Simulation summary

tetragonal Rb4CuCd3F12 [No. 139] by r2SCAN+U => mean atoms-in-molecules (AIM) basin volume for Rb 24.6 Å³, mean atoms-in-molecules (AIM) basin volume for Cu 9.0 Å³, mean atoms-in-molecules (AIM) basin volume for Cd 13.6 Å³, mean atoms-in-molecules (AIM) basin volume for F 14.9 Å³
monoclinic TlHgPS4 [No. 11] by r2SCAN+rVV10 => mean atoms-in-molecules (AIM) basin volume for Tl 30.5 Å³, mean atoms-in-molecules (AIM) basin volume for Hg 21.3 Å³, mean atoms-in-molecules (AIM) basin volume for P 9.8 Å³, mean atoms-in-molecules (AIM) basin volume for S 27.0 Å³